Simulation summary

With r2SCAN+rVV10, we obtain for Mg3MoN4 (Pmn21) a unit cell volume (16 atoms) of 203.2 Å³ and a volume per atom of 12.70 Å³.
With r2SCAN+D3(BJ), we obtain for MgZnI4 (P2/m) a unit cell volume of 198.8 Å³ and a number of atoms in the cell of 6.
Calculations on RuZrPb2O6 (I4/m) with MACE-MPA-0 (machine-learned potential) yield a unit cell volume (20 atoms) of 273.2 Å³.
With revPBE+D3, we obtain for cubic spinel Ga2ZnO4 a unit cell volume of 592.5 Å³ and a number of atoms in the cell of 56.
Calculations on MgCsBr3 (P63/mmc) with PET-OMAD-S+D3(BJ) (machine-learned potential) yield a unit cell volume of 295.9 Å³, a number of formula units Z of 2 and a volume per atom of 29.59 Å³.
Calculations on CdHgSeTe (R3m) with SevenNet-0 (machine-learned potential) yield a unit cell volume (hexagonal axes) of 401.3 Å³ and a number of atoms in the cell of 12.
Calculations on AlAgCo2 (P4/mmm) with MACE-MPA-0 (machine-learned potential) yield a unit cell volume (Z = 1) of 52.93 Å³.
With rVV10, we obtain for CoSn (P63/mmc) a unit cell volume (Z = 2) of 70.40 Å³ and a volume per atom of 17.60 Å³.